Computed values

Q: What does DFT (r2SCAN) give for IrCo$_{4}$Ni$_{2}$ intermetallic in R3m?
A: The mean density of states in a window of roughly ±0.2 eV centred on E$_{F}$ is 0.936 states/eV per atom, the spin polarization around the Fermi energy is -59.53 % and the largest on-site spin moment is 1.957 μB.